First-principles data

Within a relaxation time of 10 fs in r²SCAN with spin-orbit coupling, chalcopyrite-type zinc tin phosphide (temperature: 300, doping: 18) is found to have a maximum n-type power factor at 300 K (τ = 10 fs) of 21.4 μW/(cm K²) and a maximum p-type power factor at 300 K (τ = 10 fs) of 14.7 μW/(cm K²).